Computed values

Cu4KAsS4 (P21, #4); PBEsol; ΔHf -0.40 eV per atom
K2Ni2PuS4 (C2/m); r2SCAN; ΔHf -1.29 eV per atom
IrNi2Te4 (C2/m, #12); r2SCAN; ΔHf -0.18 eV per atom
Al2CoY (Cmcm, #63); r2SCAN; ΔHf -0.49 eV per atom
CuAlBPN4 (I-4); r2SCAN; ΔHf -0.78 eV per atom
Al4Ga4Y3 (Immm, #71); r2SCAN; ΔHf -0.51 eV per atom
C10H14B2Cl4MnN2O4 (P-1); r²SCAN+rVV10; ΔHf -0.66 eV per atom
GaRh2La4 (Cc, #9); r2SCAN; ΔHf -0.67 eV per atom
SnCo8Ge (C2/m, #12); PBEsol; ΔHf 0.17 eV per atom
SnZnIrRh (F-43m, #216); r2SCAN; ΔHf -0.35 eV per atom
K2Te2 (Pbam); r²SCAN+rVV10; ΔHf -0.99 eV per atom
ZrKO3 (C2/m, #12); r2SCAN (remark: doubtful: two programs disagree under PBEsol); ΔHf -2.73 eV per atom
SnAu2HgTeS3 (Cm, #8); r²SCAN+rVV10; ΔHf -0.12 eV per atom
PaMg2K3O6 (C2/m, #12); r2SCAN; ΔHf -2.70 eV per atom
Cu3Dy4Sb8 (I-42m, #121); r2SCAN; ΔHf -0.74 eV per atom
Ba2Ir5B4 (Fmmm); r2SCAN; ΔHf -0.54 eV per atom